Computed values

Crystal, Symmetry, Case, observed, Method, Remark, Result
SrAuSi3, I4mm, -, "superconducting temperature = 1.6 K (BaNiSn3 type, polycrystal, zero field; sample made under high pressure, electrical resistivity)", r²SCAN, -, electron phonon coupling lambda 0.50; three lowest branches share of lambda 23 %; superconducting temperature 1.3 K; superconducting temperature anisotropic 1.4 K; superconducting temperature by McMillan's formula 1.6 K; superconducting temperature by Allen and Dynes formula 1.6 K
Cd5Se4S, Imm2, -, -, Boltzmann equation in r2SCAN+rVV10, -, "share of the lattice thermal conductivity that is tunnelling between modes at 300 K by the Boltzmann equation in r2SCAN 3.22 %; ratio of the lattice thermal conductivity in r2SCAN with dispersion forces at 300 K in the best direction to that in the worst 1.28; lattice thermal conductivity in r2SCAN with dispersion forces at 300 K in the worst direction 4.12 W/(m K); mean width of the phonons, as a share of their frequency, in r2SCAN with dispersion forces at 300 K 2.4 %; mean lattice thermal conductivity at 300 K by the Boltzmann equation in r2SCAN 4.79 W/(m K)"
rock-salt indium(III) arsenide, Fm-3m, "point defect Hf_In, substituted fraction x = 1/16", -, r²SCAN, doubtful, substitution energy -1.7 eV
LiFeO3, P1, "point defect Mn_Fe (site 2 of 2), substituted fraction x = 1/6", -, HSE, not the ground state, calculated widest gap near the Fermi level 1.601 eV; calculated gap between filled and empty levels 1.601 eV; net spin moment of the cell 17 μB; largest spin moment on one atom 2.665 μB
Mg30MnVO32, P4/mmm, -, -, r2SCAN+U, -, "electrons per atom (filled shells, Mn 3d) 5.2; band centre from the valence band top (filled shells, Mn 3d) -3.63 eV; electrons per atom (filled shells, V 3d) 3.6; band centre from the valence band top (filled shells, V 3d) -1.07 eV; electrons per atom (filled shells, O 2p) 5.5; band centre from the valence band top (filled shells, O 2p) -4.87 eV"
Ba2Pd6ZnIn, R-3, -, -, r²SCAN, -, plasma frequency 2.88 eV; rms Fermi velocity 4.09 ×10⁵ m/s; resistivity times mean free path 26.2 ×10⁻¹⁶ Ω m²; lowest plasma frequency 2.13 eV; highest plasma frequency 3.19 eV; resistivity times mean free path along best axis 22.0 ×10⁻¹⁶ Ω m²
Sr2MnUO6, P21/c, -, -, r2SCAN+U, -, effective density of valence states at 300 K 3.1e+20 per cm³; distance to the next valence band of its spin 0.00 eV; distance to the valence top of the other spin 1.57 eV
ZnAlON(001), P41212, -, -, r²SCAN, -, surface energy 0.8 J/m2
Zr2Si/AlAs(110), -, -, -, r2SCAN with HSE06 band edges, this method failed its lab check, electron barrier 0.71 eV; hole barrier 1.28 eV
SrI2-type calcium dichloride, -, -, "CaCl2 (Pnnm): band gap = 10.5 eV (single crystal, XPS and quantum yield)", r²SCAN, -, calculated band gap 6.1 eV
C15H17N3O, P-1, -, -, r2SCAN+rVV10, -, field gradient Vzz (O) -17.8 ×10²¹ V/m²; field gradient's asymmetry (O) 0.25; quadrupole coupling size (O) 11.0 MHz; highest NQR line (O) 3.26 MHz
cubic perovskite strontium nickelate, -, -, -, HSE, -, calculated band gap 0.0 eV